LaAgAsO in P4/nmm, no. 129 | r²SCAN | reflectance (450 nm) 27 % | reflectance (550 nm) 19 % | reflectance (633 nm) 15 % | reflectance (650 nm) 14 %
Cs₂OsCl₆ in I4/mmm, no. 139 | r2SCAN+rVV10 | energy above hull 0.0 meV/atom | cohesive energy 3.56 eV/atom | density 4.27 g/cm³ | formation energy with spin-orbit coupling -1.567 eV/atom [measured: Cs2OsCl6 (cubic, Fm-3m): density = 4.24 g/cm³]
Ni(BF₄)F in C2/c, no. 15 | r2SCAN+U | computed band gap 4.55 eV
LiMnOs3 in P-1 | r²SCAN | density 14.14 g/cm³ | energy above competing phases 40 meV/atom | cohesive energy 5.84 eV/atom | states at Fermi level 0.54 per eV per atom